Hf2MnCo5B2 [P4/mbm] / DFT-r2SCAN / on-site magnetic moment m_Hf -0.14 μB / on-site magnetic moment m_Mn 3.50 μB / on-site magnetic moment m_B -0.03 μB
Pt3AuO6 [Cmmm] / DFT-r2SCAN / on-site magnetic moment m_Au 0.39 μB
MnFeZn2 [Cmmm] / DFT-r2SCAN / on-site magnetic moment m_Mn 3.45 μB / on-site magnetic moment m_Fe 2.69 μB / on-site magnetic moment m_Zn -0.09 μB
Hf2CuAl3 [P63/mmc] / DFT-r2SCAN / on-site magnetic moment m_Hf 0.35 μB / on-site magnetic moment m_Cu 0.03 μB
Mg14FeSb [P-6m2] / DFT-r2SCAN / on-site magnetic moment m_Fe 3.16 μB
BiRhSbO6 [P-31c] / DFT-r2SCAN / on-site magnetic moment m_Rh 0.43 μB / on-site magnetic moment m_O 0.07 μB
PuSI [Pmmn] / r2SCAN+rVV10 / on-site magnetic moment m_Pu 4.74 μB / on-site magnetic moment m_S -0.08 μB / on-site magnetic moment m_I -0.05 μB
La2Y3Ni2 [C2/m] / DFT-r2SCAN / on-site magnetic moment m_La 0.08 μB / on-site magnetic moment m_Ni 0.04 μB